ReSSe (space group No. 156) by rVV10 (remark: doubtful: two programs disagree under rVV10) → unit-cell volume (12 atoms) 234.4 Å³, volume per atom 19.54 Å³
AgHg2AsBr2 (space group No. 4) by r2SCAN meta-GGA → unit-cell volume (Z = 4) 723.8 Å³